First-principles data

| Compound | Symmetry | Theory | Unit cell volume [Å³] | Number of atoms in the cell |
|---|---|---|---|---|
| LaZnAs | P3m1 | vdW-DF-C09 | 67.51 | 3 |